First-principles data

Q: What does DFT (r2SCAN) give for La3Au (Pnma, no. 62)?
A: The plasma frequency ωp is 1.88 eV, the root-mean-square Fermi velocity is 2.25 ×10⁵ m/s, the ρλ is 33.4 ×10⁻¹⁶ Ω m², the smallest intraband plasma frequency is 1.74 eV, the largest intraband plasma frequency is 1.97 eV and the product of bulk resistivity and mean free path (ρ0λ) along the optimal axis is 29.7 ×10⁻¹⁶ Ω m².

Task: estimate the DFT (r2SCAN) result for Ti3Fe8Al (R3m, no. 160).
Answer: plasma frequency ωp 3.19 eV, root-mean-square Fermi velocity 2.94 ×10⁵ m/s, ρλ 15.6 ×10⁻¹⁶ Ω m², smallest intraband plasma frequency 2.88 eV, largest intraband plasma frequency 3.33 eV and product of bulk resistivity and mean free path (ρ0λ) along the optimal axis 14.2 ×10⁻¹⁶ Ω m²

Task: estimate the DFT (r2SCAN) result for ZrTaFe (Imma).
Answer: plasma frequency ωp 2.97 eV, root-mean-square Fermi velocity 3.24 ×10⁵ m/s, ρλ 19.0 ×10⁻¹⁶ Ω m², smallest intraband plasma frequency 2.02 eV, largest intraband plasma frequency 3.58 eV and product of bulk resistivity and mean free path (ρ0λ) along the optimal axis 13.3 ×10⁻¹⁶ Ω m²

Task: estimate the DFT (r2SCAN) result for VMnGa2 (P4/mmm, no. 123).
Answer: plasma frequency ωp 3.35 eV, root-mean-square Fermi velocity 4.10 ×10⁵ m/s, ρλ 18.8 ×10⁻¹⁶ Ω m², smallest intraband plasma frequency 2.41 eV, largest intraband plasma frequency 3.73 eV and product of bulk resistivity and mean free path (ρ0λ) along the optimal axis 14.9 ×10⁻¹⁶ Ω m²

Task: estimate the DFT (r2SCAN) result for Hf2CuSi4 (Cmcm, no. 63).
Answer: plasma frequency ωp 3.53 eV, root-mean-square Fermi velocity 5.52 ×10⁵ m/s, ρλ 23.3 ×10⁻¹⁶ Ω m², smallest intraband plasma frequency 2.16 eV, largest intraband plasma frequency 4.25 eV and product of bulk resistivity and mean free path (ρ0λ) along the optimal axis 16.6 ×10⁻¹⁶ Ω m²

Task: estimate the DFT (r2SCAN) result for La6MgAg (I4/mmm, no. 139).
Answer: plasma frequency ωp 2.65 eV, root-mean-square Fermi velocity 3.14 ×10⁵ m/s, ρλ 24.2 ×10⁻¹⁶ Ω m², smallest intraband plasma frequency 1.39 eV, largest intraband plasma frequency 3.10 eV and product of bulk resistivity and mean free path (ρ0λ) along the optimal axis 18.1 ×10⁻¹⁶ Ω m²

Q: What does DFT (r2SCAN) give for CuAg2Au8 (C2/m)?
A: The plasma frequency ωp is 7.63 eV, the root-mean-square Fermi velocity is 12.0 ×10⁵ m/s, the ρλ is 10.4 ×10⁻¹⁶ Ω m², the smallest intraband plasma frequency is 7.42 eV, the largest intraband plasma frequency is 7.80 eV and the product of bulk resistivity and mean free path (ρ0λ) along the optimal axis is 10.1 ×10⁻¹⁶ Ω m².

Task: estimate the DFT (r2SCAN) result for Ru2HfGa (P4/mmm, no. 123).
Answer: plasma frequency ωp 4.79 eV, root-mean-square Fermi velocity 5.42 ×10⁵ m/s, ρλ 12.6 ×10⁻¹⁶ Ω m², smallest intraband plasma frequency 4.45 eV, largest intraband plasma frequency 4.95 eV and product of bulk resistivity and mean free path (ρ0λ) along the optimal axis 12.1 ×10⁻¹⁶ Ω m²

Q: What does DFT (r2SCAN) give for Ta4W5 (P-3m1, no. 164)?
A: The plasma frequency ωp is 6.51 eV, the root-mean-square Fermi velocity is 6.72 ×10⁵ m/s, the ρλ is 8.53 ×10⁻¹⁶ Ω m², the smallest intraband plasma frequency is 6.04 eV, the largest intraband plasma frequency is 6.73 eV and the product of bulk resistivity and mean free path (ρ0λ) along the optimal axis is 8.12 ×10⁻¹⁶ Ω m².

Q: What does DFT (r2SCAN) give for W3Fe (Cmmm, no. 65)?
A: The plasma frequency ωp is 5.56 eV, the root-mean-square Fermi velocity is 5.98 ×10⁵ m/s, the ρλ is 10.6 ×10⁻¹⁶ Ω m², the smallest intraband plasma frequency is 3.24 eV, the largest intraband plasma frequency is 6.60 eV and the product of bulk resistivity and mean free path (ρ0λ) along the optimal axis is 8.03 ×10⁻¹⁶ Ω m².

Task: estimate the DFT (r2SCAN) result for Y4CuGa (C2/c, no. 15).
Answer: plasma frequency ωp 2.00 eV, root-mean-square Fermi velocity 2.36 ×10⁵ m/s, ρλ 31.6 ×10⁻¹⁶ Ω m², smallest intraband plasma frequency 1.40 eV, largest intraband plasma frequency 2.84 eV and product of bulk resistivity and mean free path (ρ0λ) along the optimal axis 16.8 ×10⁻¹⁶ Ω m²

Task: estimate the DFT (r2SCAN) result for Ba3Ga2Al3 (P63/mmc).
Answer: plasma frequency ωp 2.61 eV, root-mean-square Fermi velocity 3.93 ×10⁵ m/s, ρλ 31.3 ×10⁻¹⁶ Ω m², smallest intraband plasma frequency 2.37 eV, largest intraband plasma frequency 2.72 eV and product of bulk resistivity and mean free path (ρ0λ) along the optimal axis 30.6 ×10⁻¹⁶ Ω m²

Q: What does DFT (r2SCAN) give for Y2Au6In (C2/m, no. 12)?
A: The plasma frequency ωp is 4.10 eV, the root-mean-square Fermi velocity is 6.12 ×10⁵ m/s, the ρλ is 19.6 ×10⁻¹⁶ Ω m², the smallest intraband plasma frequency is 3.22 eV, the largest intraband plasma frequency is 4.92 eV and the product of bulk resistivity and mean free path (ρ0λ) along the optimal axis is 13.9 ×10⁻¹⁶ Ω m².

Task: estimate the DFT (r2SCAN) result for La4CoNi3 (Pmm2, no. 25).
Answer: plasma frequency ωp 2.88 eV, root-mean-square Fermi velocity 3.16 ×10⁵ m/s, ρλ 20.4 ×10⁻¹⁶ Ω m², smallest intraband plasma frequency 2.07 eV, largest intraband plasma frequency 3.29 eV and product of bulk resistivity and mean free path (ρ0λ) along the optimal axis 16.4 ×10⁻¹⁶ Ω m²

Q: What does DFT (r2SCAN) give for Nb6MnSn (Pm-3)?
A: The plasma frequency ωp is 2.84 eV, the root-mean-square Fermi velocity is 2.47 ×10⁵ m/s, the ρλ is 17.4 ×10⁻¹⁶ Ω m² and the transport spin polarization Pt is 62 %.

Task: estimate the DFT (r2SCAN) result for RhPd2Pt6 (C2/m, no. 12).
Answer: plasma frequency ωp 7.02 eV, root-mean-square Fermi velocity 4.98 ×10⁵ m/s, ρλ 5.53 ×10⁻¹⁶ Ω m², smallest intraband plasma frequency 6.54 eV, largest intraband plasma frequency 7.33 eV and product of bulk resistivity and mean free path (ρ0λ) along the optimal axis 5.02 ×10⁻¹⁶ Ω m²

Q: What does DFT (r2SCAN) give for La2Rh3AuGe4 (P-4m2, no. 115)?
A: The plasma frequency ωp is 4.06 eV, the root-mean-square Fermi velocity is 4.49 ×10⁵ m/s, the ρλ is 13.9 ×10⁻¹⁶ Ω m², the smallest intraband plasma frequency is 2.28 eV, the largest intraband plasma frequency is 4.71 eV and the product of bulk resistivity and mean free path (ρ0λ) along the optimal axis is 10.5 ×10⁻¹⁶ Ω m².

Task: estimate the DFT (r2SCAN) result for TiTc4Al (Cmmm, no. 65).
Answer: plasma frequency ωp 3.32 eV, root-mean-square Fermi velocity 3.99 ×10⁵ m/s, ρλ 18.9 ×10⁻¹⁶ Ω m², smallest intraband plasma frequency 3.24 eV, largest intraband plasma frequency 3.43 eV and product of bulk resistivity and mean free path (ρ0λ) along the optimal axis 17.6 ×10⁻¹⁶ Ω m²

Task: estimate the DFT (r2SCAN) result for Y3RuSi3 (Pnma, no. 62).
Answer: plasma frequency ωp 1.81 eV, root-mean-square Fermi velocity 2.42 ×10⁵ m/s, ρλ 39.6 ×10⁻¹⁶ Ω m², smallest intraband plasma frequency 1.19 eV, largest intraband plasma frequency 2.45 eV and product of bulk resistivity and mean free path (ρ0λ) along the optimal axis 23.4 ×10⁻¹⁶ Ω m²

Q: What does DFT (r2SCAN) give for Sr2AuSn6 (Amm2, no. 38)?
A: The plasma frequency ωp is 4.44 eV, the root-mean-square Fermi velocity is 8.10 ×10⁵ m/s, the ρλ is 21.9 ×10⁻¹⁶ Ω m², the smallest intraband plasma frequency is 1.55 eV, the largest intraband plasma frequency is 5.51 eV and the product of bulk resistivity and mean free path (ρ0λ) along the optimal axis is 14.3 ×10⁻¹⁶ Ω m².

Task: estimate the DFT (r2SCAN) result for Ba6Zn2Al (Immm, no. 71).
Answer: plasma frequency ωp 1.42 eV, root-mean-square Fermi velocity 2.02 ×10⁵ m/s, ρλ 55.9 ×10⁻¹⁶ Ω m², smallest intraband plasma frequency 1.22 eV, largest intraband plasma frequency 1.53 eV and product of bulk resistivity and mean free path (ρ0λ) along the optimal axis 50.7 ×10⁻¹⁶ Ω m²

Task: estimate the DFT (r2SCAN) result for Ca3Mg2Ni2As4 (P-3m1, no. 164).
Answer: plasma frequency ωp 2.94 eV, root-mean-square Fermi velocity 4.40 ×10⁵ m/s, ρλ 28.7 ×10⁻¹⁶ Ω m², smallest intraband plasma frequency 0.23 eV, largest intraband plasma frequency 3.60 eV and product of bulk resistivity and mean free path (ρ0λ) along the optimal axis 19.2 ×10⁻¹⁶ Ω m²

Task: estimate the r²SCAN+rVV10 result for Ba6BiTe2I3 (C2/m, no. 12).
Answer: plasma frequency ωp 3.02 eV, root-mean-square Fermi velocity 6.44 ×10⁵ m/s, ρλ 35.6 ×10⁻¹⁶ Ω m², smallest intraband plasma frequency 2.93 eV, largest intraband plasma frequency 3.08 eV and product of bulk resistivity and mean free path (ρ0λ) along the optimal axis 34.9 ×10⁻¹⁶ Ω m²

Task: estimate the r²SCAN+rVV10 result for Ta3WS8 (Imm2, no. 44).
Answer: plasma frequency ωp 1.44 eV, root-mean-square Fermi velocity 2.84 ×10⁵ m/s, ρλ 71.3 ×10⁻¹⁶ Ω m², smallest intraband plasma frequency 0.17 eV, largest intraband plasma frequency 1.95 eV and product of bulk resistivity and mean free path (ρ0λ) along the optimal axis 38.5 ×10⁻¹⁶ Ω m²

Q: What does DFT (r2SCAN) give for VFeRu (P-3m1)?
A: The plasma frequency ωp is 4.09 eV, the root-mean-square Fermi velocity is 4.01 ×10⁵ m/s, the ρλ is 12.4 ×10⁻¹⁶ Ω m², the smallest intraband plasma frequency is 3.98 eV, the largest intraband plasma frequency is 4.30 eV and the product of bulk resistivity and mean free path (ρ0λ) along the optimal axis is 11.2 ×10⁻¹⁶ Ω m².

Task: estimate the DFT (r2SCAN) result for AgZn2MnSe4 (I-42m, no. 121).
Answer: plasma frequency ωp 2.23 eV, root-mean-square Fermi velocity 3.74 ×10⁵ m/s, ρλ 39.9 ×10⁻¹⁶ Ω m², smallest intraband plasma frequency 1.78 eV, largest intraband plasma frequency 2.43 eV and product of bulk resistivity and mean free path (ρ0λ) along the optimal axis 34.0 ×10⁻¹⁶ Ω m²

Task: estimate the DFT (r2SCAN) result for Sc7PS5 (Cmcm).
Answer: plasma frequency ωp 2.27 eV, root-mean-square Fermi velocity 2.77 ×10⁵ m/s, ρλ 28.2 ×10⁻¹⁶ Ω m², smallest intraband plasma frequency 1.90 eV, largest intraband plasma frequency 2.43 eV and product of bulk resistivity and mean free path (ρ0λ) along the optimal axis 24.9 ×10⁻¹⁶ Ω m²

Q: What does DFT (r2SCAN) give for LaAgGa2 (Cmcm, no. 63)?
A: The plasma frequency ωp is 3.26 eV, the root-mean-square Fermi velocity is 4.20 ×10⁵ m/s, the ρλ is 23.3 ×10⁻¹⁶ Ω m², the smallest intraband plasma frequency is 2.64 eV, the largest intraband plasma frequency is 3.89 eV and the product of bulk resistivity and mean free path (ρ0λ) along the optimal axis is 19.5 ×10⁻¹⁶ Ω m².

Task: estimate the DFT (r2SCAN) result for CaAuIn (P-6m2).
Answer: plasma frequency ωp 5.44 eV, root-mean-square Fermi velocity 8.22 ×10⁵ m/s, ρλ 14.4 ×10⁻¹⁶ Ω m², smallest intraband plasma frequency 5.22 eV, largest intraband plasma frequency 5.86 eV and product of bulk resistivity and mean free path (ρ0λ) along the optimal axis 13.5 ×10⁻¹⁶ Ω m²

Task: estimate the DFT (r2SCAN) result for PdCuAg14 (Amm2, no. 38).
Answer: plasma frequency ωp 7.20 eV, root-mean-square Fermi velocity 11.3 ×10⁵ m/s, ρλ 11.4 ×10⁻¹⁶ Ω m², smallest intraband plasma frequency 6.56 eV, largest intraband plasma frequency 8.15 eV and product of bulk resistivity and mean free path (ρ0λ) along the optimal axis 9.51 ×10⁻¹⁶ Ω m²

Task: estimate the DFT (r2SCAN) result for HfOsSi (P-62m, no. 189).
Answer: plasma frequency ωp 4.34 eV, root-mean-square Fermi velocity 5.36 ×10⁵ m/s, ρλ 14.9 ×10⁻¹⁶ Ω m², smallest intraband plasma frequency 2.51 eV, largest intraband plasma frequency 6.63 eV and product of bulk resistivity and mean free path (ρ0λ) along the optimal axis 6.93 ×10⁻¹⁶ Ω m²

Q: What does DFT (r2SCAN) give for Rh5Pt6In (Cmmm, no. 65)?
A: The plasma frequency ωp is 4.74 eV, the root-mean-square Fermi velocity is 3.20 ×10⁵ m/s, the ρλ is 8.13 ×10⁻¹⁶ Ω m², the smallest intraband plasma frequency is 4.56 eV, the largest intraband plasma frequency is 5.07 eV and the product of bulk resistivity and mean free path (ρ0λ) along the optimal axis is 7.61 ×10⁻¹⁶ Ω m².